With r²SCAN+U shifted to the HSE06 gap, we obtain for NiInTeO6 in P42nm a refractive index at 589 nm (across c) of 2.55 and a refractive index at 589 nm (along c) of 3.43.
Calculations on C9H16N2O3 in P-1 with r²SCAN+rVV10 shifted to the HSE06 gap yield a refractive index at 589 nm (at 31° from a) of 1.53, a refractive index at 589 nm (at 52° from b) of 1.64 and a refractive index at 589 nm (at 22° from c) of 1.70.
With r²SCAN+rVV10 shifted to the HSE06 gap, we obtain for C10H10F6N2Ti in Ibam a refractive index at 589 nm (along a) of 1.61, a refractive index at 589 nm (along b) of 1.97 and a refractive index at 589 nm (along c) of 1.85.
Calculations on Y6Al2SiS14 in P3 with r²SCAN shifted to the HSE06 gap yield a refractive index at 589 nm (across c) of 2.62 and a refractive index at 589 nm (along c) of 2.60.